a learned potential, harmonic, on a structure that the potential relaxed and DFT didn't predicts that Li₂CdCl₄ (P2₁/m) has an upper edge divided by lower edge of the lowest-frequency gap in the phonon spectrum computed with a machine-learning force field (1 without a gap) of 1.04, a MLIP zero-point energy E_ZPE of 33.9 meV atom⁻¹ and a vibrational entropy at 298 K by a learned potential of 232.4 J/(mol K).